Fe₂Ni₈Rh (space group C2/m) was studied in DFT (r2SCAN), where its mean Bader charge (Fe) equals 0.55 e, its mean Bader charge (Ni) equals -0.07 e and its mean Bader charge (Rh) equals -0.51 e.
Na₃Ba₃As₂Bi (space group P6̄2m) (P = 1.5 GPa) was studied in hybrid DFT (HSE06), where its lattice constant a equals 8.129 Å, its lattice constant c equals 4.835 Å, its density equals 5.040 g/cm³, its mean distance to the nearest neighbour equals 3.211 Å, its shortest distance from Bi to its first shell of neighbours equals 3.165 Å and its longest distance from Bi to its first shell of neighbours equals 3.513 Å.